Formula; Space group; Functional; Remark; Result
CoNi3GeSi3; Pm; DFT (LDA); -; "unit-cell volume (Z = 1) 93.50 Å³; volume per atom 11.69 Å³"
rhombohedral Cd5 S2 Se1 Te2; No. 160; DFT-PBEsol; -; "volume of the conventional unit cell (hexagonal axes) 871.8 Å³; number of formula units Z 3"
cubic Ga12 V1 Y4; No. 229; DFT-PBE; -; "unit-cell volume 649.4 Å³; number of atoms in the cell 34"
monoclinic Cd5 S4 Se1 Te1 Zn1; No. 6; PET-MAD-S 1.6 (machine-learned potential); -; "cell volume 315.7 Å³; number of atoms in the cell 12"
trigonal As2 In3 Sb1; No. 156; DFT-PBE; -; "volume of the conventional unit cell 193.9 Å³; number of atoms in the cell 6"
cubic Fe3 Sn1; No. 221; DFT (r2SCAN); -; unit cell volume (4 atoms) 55.96 Å³
orthorhombic As2 Cr1 Mn1; No. 31; HSEsol; doubtful: it relaxed to a cell whose proportions differ from the given one's by over 8%; "unit cell volume (Z = 2) 136.6 Å³; volume per atom 17.07 Å³"
Cs3Ag3As2; R-3m; OFR2; -; "unit cell volume (hexagonal axes, 24 atoms) 767.1 Å³; volume per atom 31.96 Å³"
cubic Ca3 O1 Zn1; No. 221; DFT-PBEsol; -; "cell volume V 108.2 Å³; number of formula units Z 1"
monoclinic Cs1 Sb1 Sn1 Te3; No. 11; r²SCAN+rVV10; -; "unit-cell volume 477.4 Å³; number of atoms in the cell 12; volume per atom 39.78 Å³"
SnCu; Cmcm; TPSS; -; "unit-cell volume 144.7 Å³; number of atoms in the cell 8"
GeBi2Te4; R-3m; DFT (LDA); -; "volume of the unit cell (hexagonal axes, Z = 3) 651.1 Å³; volume per atom 31.01 Å³"